First-principles data

With r2SCAN+rVV10, we obtain for Sr3In2As4 [Pnnm] (at 600 K) a median mean free path of heat carriers of 14 nm, a median heat-carrier speed of 2.0 km s⁻¹ and a τ_median of heat-conducting phonons of 5.6 ps. With DFT-r2SCAN, we obtain for cubic In8O8Pt [Fm-3m] (at 600 K) a median mean free path of heat carriers of 58 nm, a median heat-carrier speed of 2.8 km s⁻¹ and a τ_median of heat-conducting phonons of 19 ps. With DFT-r2SCAN, we obtain for rhombohedral IrLaO6Sr2 [R-3] (at 300 K) a median mean free path of heat carriers of 4.8 nm, a median heat-carrier speed of 2.3 km s⁻¹ and a τ_median of heat-conducting phonons of 2.1 ps. With r2SCAN+U+rVV10, we obtain for trigonal Cr2MnO8 [P-3] (at 600 K) a median mean free path of heat carriers of 13 nm, a median heat-carrier speed of 3.0 km s⁻¹ and a τ_median of heat-conducting phonons of 4.0 ps.